{"compound": "TeBr2", "space_group": "P42/mnm", "method": "DFT (LDA)", "cell volume (Z = 2) [Å³]": 222.7}
{"compound": "Cs16W7O29", "space_group": "Pm", "method": "DFT-r2SCAN", "cell volume [Å³]": 1293, "number of formula units Z": 1}
{"compound": "B4 magnesia", "method": "DFT-PBE", "cell volume (4 atoms) [Å³]": 49.77}
{"compound": "KAuS", "space_group": "Cmcm", "method": "r2SCAN+rVV10", "cell volume [Å³]": 315.5, "number of atoms in the cell": 12, "volume per atom [Å³]": 26.29}